Computed values

When HfPtS3Se (Cm, #8) is calculated with r²SCAN+rVV10, the ρ is 6.975 g/cm³, the average nearest-neighbor distance is 2.448 Å, the cell length a is 13.42 Å, the b lattice parameter is 3.603 Å, the cell parameter along the c axis is 5.996 Å and the lattice parameter β (conventional cell) is 115.7 deg.
When Rb2MgBr4 (I4/mmm, #139) is calculated with r²SCAN+rVV10, the K/G is 2.37, the speed of sound (longitudinal) is 3.02 km s⁻¹, the shear wave velocity is 1.57 km s⁻¹, the Debye velocity is 1.75 km s⁻¹, the θ_Debye is 162 K and the lower limit of lattice thermal conductivity is 0.33 W/mK.
We ran r²SCAN+rVV10 on In0.8Sn0.2O1.6 glass (remark: a learned potential made the glass; this method failed its lab check; its conductivities tend to be low) and found that its κ at 300 K in the Allen-Feldman model is 0.782 W/mK and its heat diffusivity at 300 K is 0.318 mm²/s.
When Sc8P3S4 (C2/m, #12) is calculated with r2SCAN, the imaginary part of the interband dielectric function at 3 eV is 6.8 and the imaginary part of the interband dielectric function at 5 eV is 6.6.
We ran LDA (VWN) on ScAuAg (P4/mmm, #123) and found that its density of states within about 0.4 eV of the Fermi energy is 0.391 states/eV per atom.
When the (010) Ho2PoS2 surface (Immm, #71) is calculated with r²SCAN+rVV10, the surface energy is 0.56 J m⁻².
We ran r²SCAN+rVV10 on LaTiSb2 (P4/nmm, #129) (remark: metallic, and in good metals electrons carry most of the heat) and found that its K/G is 1.67, its speed of sound (longitudinal) is 4.43 km s⁻¹, its shear wave velocity is 2.55 km s⁻¹, its Debye velocity is 2.83 km s⁻¹, its θ_Debye is 283 K and its lower limit of lattice thermal conductivity is 0.60 W/mK.
We ran r²SCAN+rVV10 on RbNaBeBr4 (P21/m) and found that its unsigned quadrupole coupling constant (QCC) of Na is 1.08 MHz, its highest NQR transition frequency for Na is 0.580 MHz, its electric field gradient V_zz at Be is -0.053 ×10²¹ V/m², its η_Q(Be) is 0.64, its unsigned quadrupole coupling constant (QCC) of Be is 0.068 MHz and its highest NQR transition frequency for Be is 0.036 MHz.